Computed values

| Formula | Space group | Case | Functional | Result |
|---|---|---|---|---|
| MoWGe4 | F222 | - | SevenNet-l3i5 (machine-learned potential) | formation energy -0.04 eV per atom |
| MgCN$_2$ (magnesium cyanamide) | R-3m, No. 166 | +1% biaxial strain in the (11-20) plane | GGA-PBEsol | lowest optical phonon at the zone centre (negative if imaginary) 244.3 cm⁻¹; lattice thermal conductivity across the c axis at 300 K 20.21 W/(m K) |
| Ge$_2$B$_2$O$_5$ | P1, No. 1 | - | r²SCAN | electron Frohlich coupling 3.48; electron polaron binding 221 meV; electron polaron mass 3.3 m_e; mean longitudinal polar phonon 61 meV |
| InGaTe | P3m1, No. 156 | - | r2SCAN+rVV10 | electrons per atom (filled shells, Te 5s) 1.7; band centre from the Fermi level (filled shells, Te 5s) -11.73 eV; electrons per atom (filled shells, Te 5p) 4.2; band centre from the Fermi level (filled shells, Te 5p) -3.44 eV |